Q: What does r2SCAN+rVV10 give for BaSI (space group C2/m)?
A: The field gradient Vzz (Ba) is 8.94 ×10²¹ V/m², the field gradient's asymmetry (Ba) is 0.31, the quadrupole coupling size (Ba) is 51.0 MHz, the highest NQR line (Ba) is 25.9 MHz, the field gradient Vzz (S) is 28.1 ×10²¹ V/m² and the field gradient's asymmetry (S) is 0.11.

Task: estimate the r²SCAN result for Mo2AsS2 (space group P21/m).
Answer: field gradient Vzz (As) 15.2 ×10²¹ V/m², field gradient's asymmetry (As) 0.58, quadrupole coupling size (As) 115 MHz and highest NQR line (As) 60.5 MHz

Task: estimate the r²SCAN result for Mo8W2Sc (space group C2/m).
Answer: field gradient Vzz (Sc) -0.30 ×10²¹ V/m², field gradient's asymmetry (Sc) 0.11, quadrupole coupling size (Sc) 1.62 MHz, highest NQR line (Sc) 0.346 MHz, field gradient Vzz (W) 2.55 ×10²¹ V/m² and field gradient's asymmetry (W) 0.47

Task: estimate the r2SCAN+U result for TiCu3F8 (space group P1).
Answer: field gradient Vzz (Ti) -2.04 ×10²¹ V/m², field gradient's asymmetry (Ti) 0.77, quadrupole coupling size (Ti) 12.2 MHz and highest NQR line (Ti) 2.45 MHz

Task: estimate the r2SCAN+U result for Rb2MnU3O11 (space group R-3c).
Answer: field gradient Vzz (Rb) 0.194 ×10²¹ V/m², field gradient's asymmetry (Rb) 0.00, quadrupole coupling size (Rb) 0.626 MHz, highest NQR line (Rb) 0.313 MHz, field gradient Vzz (Mn) -0.29 ×10²¹ V/m² and field gradient's asymmetry (Mn) 0.00

Q: What does r2SCAN+U give for Ba2TaWO6 (space group Fm-3m)?
A: The field gradient Vzz (Ba) is -0.017 ×10²¹ V/m², the field gradient's asymmetry (Ba) is 0.00, the quadrupole coupling size (Ba) is 0.097 MHz, the highest NQR line (Ba) is 0.048 MHz, the field gradient Vzz (Ta) is -0.20 ×10²¹ V/m² and the field gradient's asymmetry (Ta) is 0.00.

Q: What does r²SCAN give for Bi2HfF11 (space group Ibam)?
A: The field gradient Vzz (Bi) is -24.5 ×10²¹ V/m², the field gradient's asymmetry (Bi) is 0.96, the quadrupole coupling size (Bi) is 250 MHz, the highest NQR line (Bi) is 38.4 MHz, the field gradient Vzz (Hf) is 11.5 ×10²¹ V/m² and the field gradient's asymmetry (Hf) is 0.68.

Q: What does r²SCAN give for KEu(SO4)2 (space group P-1)?
A: The field gradient Vzz (K) is -1.71 ×10²¹ V/m², the field gradient's asymmetry (K) is 0.81, the quadrupole coupling size (K) is 2.49 MHz and the highest NQR line (K) is 1.37 MHz.